Computed values

LDA predicts that a neutral Sb vacancy (site 2 of 7) in Al$_{3}$In$_{5}$PSb$_{7}$ (Pm, No. 6) (32-atom host supercell) has a calculated gap between filled and empty levels of 0.000 eV.
r2SCAN gives V$_{4}$P$_{3}$ (Cmcm, No. 63) a nearest neighbours (V–P) of 2.34 Å.
optB88-vdW gives InAlSc (F-43m, No. 216) a formation energy of -0.1 eV per atom.
r²SCAN with HSE06 band edges predicts that substitutional Zr on the La site in La$_{2}$Si$_{2}$O$_{7}$ (P1, No. 1) (1a site at (0.31, 0.0, 0.49)) (remark: further charges may be stable) has a transition level above valence band (+1/0) of 4.96 eV and a transition level below conduction band (+1/0) of 1.20 eV.